First-principles data

formula	symmetry	case	method	calculated energy gap [eV]
orthorhombic ordered Ti$_{0.5}$Hf$_{0.5}$Si	Pmc2$_1$	on the lattice of TiNbSi2	HSE06 hybrid DFT	0.00
tetragonal Ta$_3$Zr$_5$	P4/mmm	-	r2SCAN meta-GGA	0.00